## YCuTe2 (space group P-421m)
r²SCAN+rVV10 results
splitting of the top two valence bands: 0.00 eV